Calculated properties

yttrium dititanate (P-1, #2) was studied in DFT (r2SCAN), where its net magnetic moment μ equals 0.00 μB/atom.